Q: What does DFT-r2SCAN give for Al1 Sr1 Zn11 (space group C2/m)?
A: The magnitude of e²qQ/h at the Al site is 1.93 MHz and the highest Al NQR frequency is 0.513 MHz.

Task: estimate the r²SCAN+rVV10 shifted to the HSE06 gap result for Bi1 Ca2 Li1 Se4 (space group P2/m).
Answer: refractive index at 589 nm at 44° to the c axis 2.97, n (E ∥ b, λ = 589 nm) 3.09 and refractive index at 589 nm for light polarized at 25° to a 3.14

Q: What does r²SCAN+rVV10 give for an Ir(111)/NaTaO3(120) (orthorhombic perovskite structure) stack (remark: this method failed a lab check: a work of adhesion's change between two substrates)?
A: The work of separation (WoS) is 0.84 J/m2, the work of adhesion (lesser of the work of separation and twice the metal surface energy) is 0.84 J/m2 and the wetting angle is 135 degrees.

Task: estimate the DFT-HSE06 result for Ca2CrNbO6 (space group I4/m).
Answer: calculated band gap Eg 3.60 eV